DFT results

crystal & space group & functional & C$_{33}$ [GPa] & C$_{44}$ [GPa] & ν (Hill average) & longitudinal sound velocity v$_{l}$ (polycrystalline) [km s⁻¹] & polycrystalline shear wave velocity [km s⁻¹] & Θ$_{D}$ (elastic) [K] \\
\hline
Ru$_{6}$SiZn & P4/mmm & HSE06 & 419.1 & 135.9 & 0.337 & 6.275 & 3.113 & 440.9 \\